δ-WC
functional: LAK
isotropic shear modulus: 301 GPa
polycrystalline elastic modulus E: 720 GPa
isotropic Poisson ratio ν: 0.196
C11: 741 GPa
C12: 230 GPa
C13: 157 GPa
lab value: shear modulus 262 GPa (298 K), Young's modulus 720 GPa (hexagonal), Poisson's ratio 0.194, C11 720 GPa (single crystal), C12 254 GPa (single crystal), C13 267 GPa (single crystal)

ScTi2Sn (Cmcm), (001) surface
functional: r2SCAN+rVV10
specific surface energy: 1.8 J/m2

samarium scandium oxide SmScO3 (Pnma)
functional: SCAN
isotropic shear modulus: 91.3 GPa
polycrystalline elastic modulus E: 234 GPa
isotropic Poisson ratio ν: 0.284
C11: 312 GPa
C12: 123 GPa
C13: 131 GPa

ZrGa2 (Cmmm), Hf substituting for Zr, 25% Hf
functional: r2SCAN+rVV10
remark: doubtful: the k-mesh, or the interpolation on it, may be too coarse
DOS within ~0.4 eV of E_F: 0.320 states/eV per atom

barium silver tantalum oxide Ba3AgTa2O9 (C2/m)
functional: DFT (r2SCAN)
distance to the convex hull: 22 meV/atom
E_coh per atom: 6.23 eV per atom
ρ_calc: 7.84 g/cm³
formation energy per atom including spin-orbit coupling: -2.862 eV per atom

CuGaTe1.25Se0.75 (I-42d), random alloy
functional: r2SCAN+rVV10
V/N: 25 A^3/atom

NbOF3 (P-42_1m)
functional: r2SCAN+rVV10
m_h* along c: 1.1 mₑ

SrGeV2O8 (P-3)
functional: DFT (r2SCAN)
bulk/shear modulus ratio: 1.08
longitudinal sound velocity: 4.59 km s⁻¹
sound velocity v_T (shear mode): 2.95 km s⁻¹
average sound velocity: 3.24 km s⁻¹
Debye temp.: 405 K
κ_ph,min: 1.0 W/m-K

SrGeF6 (Fm-3m)
functional: DFT (r2SCAN)
remark: without LO-TO splitting
highest optical phonon frequency at Γ: 661 cm^-1

AlGa2N2P (Imm2)
functional: MS2
theoretical E_g (direct): 0.555 eV

La4AsSe3 (Cmmm)
functional: r2SCAN+rVV10
g(E_F): 0.49 per eV per atom

Hf8Ni4As3P (Cm)
functional: DFT (r2SCAN)
minimum distance from Ni to its nearest neighbors: 2.309 Å
longest center-to-vertex distance in the Ni coordination polyhedron: 3.015 Å

C14H17N5 (P-1)
functional: r2SCAN with spin–orbit coupling
valence-band spin splitting: 0.00 meV
VB spin-splitting coefficient α: 0.00 eV Å
SOC-induced conduction-band spin splitting: 0.00 meV
conduction-band spin-splitting coefficient α: 0.00 eV Å

Pt2GeSi (P4/nmm)
functional: mBEEF
ΔE_f: -0.6 eV per atom

Sc2PdAuAg2 intermetallic (Amm2)
functional: HSEsol
DOS within ~0.4 eV of E_F: 0.378 states/eV per atom
ΔE_mix vs. I4mm ScAuAg and I4mm ScPdAg: -2.275 meV/atom

Pt2SeS (Fmmm), -1.5% strain applied along the [100] axis
functional: hybrid DFT (HSE06)
frequency of the lowest Γ-point optical mode (negative values denote imaginary frequencies): 82.75 cm^-1